Simulation summary

1. silver nickelate (space group C2/c): DFT-LDA (remark: another spin order may be lower) total spin moment per formula unit 0.67 μB
2. Eu3UO6 (space group R-3): r2SCAN meta-GGA total spin moment per formula unit 20.0 μB
3. FeH₄Li (space group Cmmm): DFT-LDA (remark: another spin order may be lower) total spin moment per formula unit 1.72 μB
4. Ba₂FeMnO₆ (space group P4/mmm): DFT (PBE) total spin moment per formula unit 6.77 μB
5. Au₃F₄IrO (space group P1): r2SCAN meta-GGA total spin moment per formula unit 0.00 μB
6. iron(II) niobate (space group C2/m): DFT-LDA (remark: other calculations of this phase find no net moment) total spin moment per formula unit 4.00 μB
7. AlMn₅ (space group Cmmm): r2SCAN meta-GGA (remark: the magnetic order is undecided) total spin moment per formula unit 1.97 μB
8. trirutile lithium hexafluorogermanate: r2SCAN meta-GGA total spin moment per formula unit 0.00 μB